DFT results

Compound  Symmetry  Theory  Highest principal lattice thermal conductivity (LTC) at room temperature from an r2SCAN phonon BTE calculation [W/(m K)]
Zn2PI  I-42d  r2SCAN meta-GGA  1.15